Computed values

## Li₅SbS₃I₂ (Pnnm)
r²SCAN results
energy above hull: 0.0 meV/atom
cohesive energy: 3.20 eV/atom
density: 3.15 g/cm³
formation energy with spin-orbit coupling: -1.209 eV/atom

## BiMg₂IrO₈ (Cmmm), at 600 K
r²SCAN results
cubic forces at classical thermal displacements percent of harmonic: 20
four phonon percent of heat carrying phonons scattering: 11
tunnelling percent of conductivity: 6

## MgTi₂B₆ (P6/mmm)
the RPA on formation and cohesion (on r2SCAN's orbitals) results
cohesive energy by the RPA: 5.65 eV per atom

## MgZnSi₂Sb₄ (I4̄)
HSE results
energy of formation: -0.07 eV per atom

## PtPdSi4 (R-3m), (11-20) surface, 4.1 Å film
GGA-PBEsol results
surface energy: 1.18 J/m²

## Pb₂HFBr₂ (P4̄m2)
HSE results
calculated band gap: 3.11 eV

## Tl₂CaPaTe₄ (P2/m)
r2SCAN+rVV10 results
hole mass (along b): 0.19 m_e

## ScGe2 (C2/c), Si substituting for Ge (site 2 of 3), 1 in 32
DFT-LDA results
density of states within about 0.4 eV of the Fermi level: 0.419 states/eV per atom